Simulation summary

## Zn3Cd3S2Te4 (Cm)
LC-ωPBE results
computed bandgap: 5.92 eV

## Ta2Y4LaO12 (Cm)
r2SCAN+D3(BJ)-ATM results
V/N: 13.7 Å^3/atom

## AlCoIrZr (F-43m), +1.2% equibiaxial strain in (001)
r2SCAN results
lowest ω_opt(Γ) (< 0 if imaginary): 160.3 cm⁻¹

## In2Ti6H (Fm-3m)
r2SCAN results
interband imaginary permittivity ε″ at 0.5 eV: 89
interband imaginary permittivity ε″ at 0.75 eV: 54
interband imaginary permittivity ε″ at 1 eV: 37
interband imaginary permittivity ε″ at 1.25 eV: 31
interband imaginary permittivity ε″ at 1.5 eV: 26
interband imaginary permittivity ε″ at 2 eV: 20

## In8P7As (P3m1)
PBEsol results
ΔHf: -0.20 eV/atom

## GaZnZrMg (Pmmm)
r2SCAN results
absolute value of the nuclear quadrupole coupling constant of zirconium: 13.3 MHz
highest ν_NQR(Zr): 3.83 MHz
principal EFG component Vzz at the Zn site: 5.24 ×10²¹ V/m²
η of the EFG at Zn: 0.63
absolute value of the nuclear quadrupole coupling constant of zinc: 15.5 MHz
highest ν_NQR(Zn): 4.35 MHz

## Mn2VTi (P4/mmm)
r2SCAN results
nearest-neighbour bond length d(Ti–Mn): 2.58 Å
nearest-neighbour bond length d(V–Mn): 2.58 Å

## PdCuSbS3 (P212121)
r2SCAN results
principal EFG component Vzz at the Cu site: 1.83 ×10²¹ V/m²
η of the EFG at Cu: 0.58
absolute value of the nuclear quadrupole coupling constant of copper: 9.71 MHz
highest ν_NQR(Cu): 5.12 MHz
principal EFG component Vzz at the Sb site: -23.8 ×10²¹ V/m²
η of the EFG at Sb: 0.34